{"formula": "crystalline Ti3MoC4/amorphous Al2O3", "xc": "r2SCAN meta-GGA", "remark": "a learned potential made the glass", "work function of the separated electrode [eV]": 3.828, "unrelaxed interfacial separation energy per unit area [J m⁻²]": 0.979}
{"formula": "largely disordered BeNb/amorphous HfSiO4", "xc": "r2SCAN meta-GGA", "remark": "a learned potential made the glass", "work function of the separated electrode [eV]": 3.890, "unrelaxed interfacial separation energy per unit area [J m⁻²]": 2.500}
{"formula": "crystalline TiN/amorphous Al2O3, with 7 O/nm² at the interface", "xc": "r2SCAN meta-GGA", "remark": "a learned potential made the glass", "work function of the separated electrode [eV]": 5.687}
{"formula": "Ga3Pt/amorphous Al2O3", "xc": "r2SCAN meta-GGA", "remark": "a learned potential made the glass", "work function of the separated electrode [eV]": 4.271, "unrelaxed interfacial separation energy per unit area [J m⁻²]": 0.696}
{"formula": "Mg3Cu/amorphous ZrO2", "xc": "r2SCAN meta-GGA", "remark": "a learned potential made the glass", "work function of the separated electrode [eV]": 3.53}
{"formula": "crystalline W3Cr/amorphous Al2O3, with 4.5 O/nm² at the interface", "xc": "r2SCAN meta-GGA", "remark": "a learned potential made the glass", "work function of the separated electrode [eV]": 5.154, "unrelaxed interfacial separation energy per unit area [J m⁻²]": 2.026}
{"formula": "largely disordered Zr3Ru on amorphous HfO2 with 2 O/nm² between them", "xc": "r2SCAN meta-GGA", "remark": "a learned potential made the glass", "work function of the separated electrode [eV]": 3.700, "unrelaxed interfacial separation energy per unit area [J m⁻²]": 4.309}
{"formula": "crystalline Mo3Ta/amorphous HfO2", "xc": "r2SCAN meta-GGA", "remark": "a learned potential made the glass", "work function of the separated electrode [eV]": 3.791, "unrelaxed interfacial separation energy per unit area [J m⁻²]": 3.024}